formula & space group & method & DOS effective mass m_d* of the conduction band [m₀] & N_c at 300 K [cm^-3] & splitting between the lowest CB and the next like-spin CB [eV] & hole effective mass [m₀] & valence band DOS mass [m₀] & effective valence band density of states (300 K) [cm^-3] \\
\hline
MgMn2S4 & P2/m & DFT (r2SCAN) & 6.8 & 4.4e+20 & 0.44 & 1.2 & 3.8 & 1.9e+20 \\